Calculated properties

compound & space group & system & theory & result \\
\hline
Y₆BiAs₂S₃ & C2/m, No. 12 & - & r2SCAN & formation energy relative to the convex hull 50 meV/atom; cohesion energy 5.37 eV per atom; density of states at the Fermi energy 0.34 per eV per atom; unrenormalised electronic heat capacity coefficient 9.6 mJ/(mol K²); D_calc 5.69 g/cm^3; energy of formation including the spin-orbit interaction -1.896 eV per atom \\
eta-Ti₄Ni₂O & - & - & r²SCAN, harmonic, at constant volume & CV(298 K) from r2SCAN harmonic phonons 153.3 J/(mol K) \\
Co₄NiPt & Pmn2₁, No. 31 & 2/2 SL & PBEsol+DMFT & Sommerfeld coefficient γ 104.10 mJ/(mol K²) \\
Y₂CuGe₃ & Fmmm, No. 69 & - & a learned potential, harmonic, on a structure that the potential relaxed and DFT didn't & ω_upper/ω_lower of the lowest phonon gap (MLIP, 1 if none) 1; MLIP zero-point energy E_ZPE 29.5 meV/atom; vibrational entropy at 298 K from a machine-learning potential 209.4 J/(mol K) \\
Sc3NbRu4 & I4/mmm & - & r2SCAN & formation energy relative to the convex hull 0.0 meV/atom; cohesion energy 6.08 eV per atom; density of states at the Fermi energy 0.39 per eV per atom; unrenormalised electronic heat capacity coefficient 7.28 mJ/(mol K²); D_calc 8.16 g/cm^3 \\
Sr₃CoRuO₆ & C2/c, No. 15 & - & r²SCAN+U & isochoric heat capacity CV at T = 50 K 41 J/(mol K); isochoric heat capacity CV at T = 100 K 111 J/(mol K); isochoric heat capacity CV at T = 200 K 192 J/(mol K); isochoric heat capacity CV at T = 298 K 228 J/(mol K); isochoric heat capacity CV at T = 600 K 261 J/(mol K); isochoric heat capacity CV at T = 1000 K 270 J/(mol K) \\
CaRu2BPb2 & P4/mmm & - & PBEsol+DMFT & Sommerfeld coefficient γ 5.832 mJ/(mol K²) \\
Ta₅V & P4/mmm, No. 123 & - & PBEsol+DMFT & Sommerfeld coefficient γ 23.640 mJ/(mol K²) \\